r2SCAN+U gives MnGeTeO6 (space group P312) (at 600 K) a lattice thermal conductivity of 5.1 W/m·K, an isotopically pure lattice thermal conductivity of 5.1 W/m·K, a lattice thermal conductivity of a polycrystal with 100 nm grains of 4.0 W/m·K, a phonon thermal diffusivity Dph of 1.5 mm²/s, a volumetric specific heat at constant volume of 3.32 MJ/(m³ K) and a heat-capacity-weighted anharmonic linewidth-to-frequency ratio in percent of 2.7.
r2SCAN meta-GGA predicts that F2 O2 Sr2 (space group C2/m) (at 300 K) has a κph ∥ a of 5.4 W/m·K, a b-direction phonon thermal conductivity kph of 4.8 W/m·K and a κL along c of 5.6 W/m·K.
r2SCAN meta-GGA predicts that monoclinic Ga2S3 (space group Cc) (at 600 K) has a lattice thermal conductivity of 3.9 W/m·K, an isotopically pure lattice thermal conductivity of 4.0 W/m·K, a lattice thermal conductivity of a polycrystal with 100 nm grains of 2.6 W/m·K, a phonon thermal diffusivity Dph of 2.1 mm²/s, a volumetric specific heat at constant volume of 1.84 MJ/(m³ K) and a heat-capacity-weighted anharmonic linewidth-to-frequency ratio in percent of 2.3.